DFT results

| formula | symmetry | case | functional | result |
|---|---|---|---|---|
| hafnium gallium tin nitride (Hf4GaSnN2) | P-6m2, #187 | - | BLYP | density of states N(E) averaged over approximately E_F ± 0.4 eV 0.366 states/eV per atom |
| Pd8AuSn2 intermetallic | P-1, #2 | - | HSE12 | density of states N(E) averaged over approximately E_F ± 0.4 eV 0.280 states/eV per atom |
| CHf3SiTa | Aem2, #39 | - | HISS | density of states N(E) averaged over approximately E_F ± 0.4 eV 0.292 states/eV per atom |
| platinum copper silver arsenide (Pt4Cu3AgAs8) | P-3m1, #164 | - | r2SCAN | density of states N(E) averaged over approximately E_F ± 0.4 eV 0.384 states/eV per atom |
| PtSe3TeV | - | substitutional iodine on the selenium site (I_Se) (site 3 of 3) in a sheet, 5.56% I | r2SCAN | density of states N(E) averaged over approximately E_F ± 0.4 eV 0.225 states/eV per atom; spin polarisation of the electronic states near the Fermi level 37.16 %; M_tot per cell 6.697 μB; largest local spin magnetic moment μ_spin 1.345 μB |
| tantalum telluride (Ta3Te) | Pm-3n, #223 | - | WC | density of states N(E) averaged over approximately E_F ± 0.4 eV 0.520 states/eV per atom |
| A15 SiV3 | Pm-3n, #223 | - | r2SCAN+rVV10 | density of states N(E) averaged over approximately E_F ± 0.4 eV 1.174 states/eV per atom |
| GeSi3Sn4 | R3m, #160 | substitutional aluminum on the tin site (Al_Sn) (site 1 of 4), 1 in 16 | r2SCAN | density of states N(E) averaged over approximately E_F ± 0.4 eV 0.145 states/eV per atom |
| Li4Rh4PbSi3 | I4mm | - | PBEsol | density of states N(E) averaged over approximately E_F ± 0.4 eV 0.235 states/eV per atom; shear modulus (VRH average) 23.99 GPa; E_VRH 63.47 GPa; elastic stiffness constant C11 177.5 GPa; elastic stiffness constant C12 14.70 GPa; elastic stiffness constant C13 26.14 GPa |
| Ta2Mo intermetallic | P4/mmm, #123 | - | r2SCAN+SOC | density of states N(E) averaged over approximately E_F ± 0.4 eV 0.922 states/eV per atom |
| La2Ir4NiGe3 | P-4m2 | - | HSE06 | density of states N(E) averaged over approximately E_F ± 0.4 eV 0.429 states/eV per atom |
| Mn3Fe2Pd2Ni3 intermetallic | P4mm, #99 | substitutional gold on the palladium site (Au_Pd) (next to 8 Fe and 4 Pd), 25% Au | EV93 | density of states N(E) averaged over approximately E_F ± 0.4 eV 0.676 states/eV per atom; spin polarisation of the electronic states near the Fermi level -51.54 %; M_tot per cell 39.25 μB; largest local spin magnetic moment μ_spin 3.664 μB |